DFT results

r2SCAN meta-GGA run on monoclinic CdAl4O7 [No. 15], 600 K finished: lattice thermal conductivity within one 100 nm grain (a) = 3.2 W/(m K), lattice thermal conductivity within one 100 nm grain (b) = 2.8 W/(m K), lattice thermal conductivity within one 100 nm grain (c) = 4.5 W/(m K)
r2SCAN meta-GGA run on ZnInAlS4 [I-4], at 300 K finished: lattice thermal conductivity within one 100 nm grain (a) = 4.0 W/(m K), lattice thermal conductivity within one 100 nm grain (b) = 4.0 W/(m K), lattice thermal conductivity within one 100 nm grain (c) = 4.5 W/(m K)
r2SCAN meta-GGA run on trigonal K2Mg2Si2O7 [No. 162], 600 K finished: lattice thermal conductivity within one 100 nm grain (a) = 2.8 W/(m K), lattice thermal conductivity within one 100 nm grain (b) = 2.8 W/(m K), lattice thermal conductivity within one 100 nm grain (c) = 4.3 W/(m K)
r2SCAN meta-GGA run on monoclinic BaMg2Al2N4 [No. 8], 600 K finished: lattice thermal conductivity within one 100 nm grain (a) = 3.4 W/(m K), lattice thermal conductivity within one 100 nm grain (b) = 6.2 W/(m K), lattice thermal conductivity within one 100 nm grain (c) = 3.2 W/(m K)
r2SCAN meta-GGA run on monoclinic dibarium magnesium disilicate, 300 K finished: lattice thermal conductivity within one 100 nm grain (a) = 3.3 W/(m K), lattice thermal conductivity within one 100 nm grain (b) = 1.6 W/(m K), lattice thermal conductivity within one 100 nm grain (c) = 3.4 W/(m K)
r2SCAN+rVV10 run on monoclinic Ba2ZnSi2S7 [No. 15], 600 K finished: lattice thermal conductivity within one 100 nm grain (a) = 0.86 W/(m K), lattice thermal conductivity within one 100 nm grain (b) = 0.72 W/(m K), lattice thermal conductivity within one 100 nm grain (c) = 0.93 W/(m K)
r2SCAN meta-GGA run on tetragonal Cu2CdSiS4 [No. 121], 600 K finished: lattice thermal conductivity within one 100 nm grain (a) = 1.4 W/(m K), lattice thermal conductivity within one 100 nm grain (b) = 1.4 W/(m K), lattice thermal conductivity within one 100 nm grain (c) = 1.0 W/(m K)
r2SCAN meta-GGA run on rhombohedral Li16Nb2ON8 [No. 148], 600 K finished: lattice thermal conductivity within one 100 nm grain (a) = 2.8 W/(m K), lattice thermal conductivity within one 100 nm grain (b) = 2.8 W/(m K), lattice thermal conductivity within one 100 nm grain (c) = 2.8 W/(m K)
r2SCAN meta-GGA run on Y4Zr3O12 [P1], at 300 K finished: lattice thermal conductivity within one 100 nm grain (a) = 2.5 W/(m K), lattice thermal conductivity within one 100 nm grain (b) = 2.2 W/(m K), lattice thermal conductivity within one 100 nm grain (c) = 2.3 W/(m K)
r2SCAN+U run on tetragonal Cr2VO5 [No. 141], 600 K finished: lattice thermal conductivity within one 100 nm grain (a) = 7.4 W/(m K), lattice thermal conductivity within one 100 nm grain (b) = 7.4 W/(m K), lattice thermal conductivity within one 100 nm grain (c) = 2.6 W/(m K)
r2SCAN+U run on tetragonal CrZrSbO6 [No. 102], 600 K finished: lattice thermal conductivity within one 100 nm grain (a) = 5.6 W/(m K), lattice thermal conductivity within one 100 nm grain (b) = 5.6 W/(m K), lattice thermal conductivity within one 100 nm grain (c) = 5.4 W/(m K)
r2SCAN meta-GGA run on Sc3AlO6 [Cmc21], at 300 K finished: lattice thermal conductivity within one 100 nm grain (a) = 3.8 W/(m K), lattice thermal conductivity within one 100 nm grain (b) = 2.8 W/(m K), lattice thermal conductivity within one 100 nm grain (c) = 4.6 W/(m K)